Simulation summary

Ca4MnN8Nb3 (No. 166); r²SCAN; mean atomic volume 12.1 Å^3/atom
LaRhBi2 (P4/nmm); r²SCAN+rVV10; lightness (L*) 74; CIE 1976 a* coordinate 2; b* (CIELAB color) 1; chroma C* 2
CaTiSiO5 (C2/c), (110) surface, ending in O over CaSiO, from the bulk band edges; HSE; surface ionization energy 8.83 eV
Ba2RhZn (P63/mmc); r²SCAN+rVV10; Ba 5p orbital occupancy per atom 6.0; DOS-weighted average of E − EF over occupied Ba 5p states -14.16 eV; Rh 4d orbital occupancy per atom 9.0; DOS-weighted average of E − EF over occupied Rh 4d states -1.95 eV; Zn 3d orbital occupancy per atom 10; DOS-weighted average of E − EF over occupied Zn 3d states -7.29 eV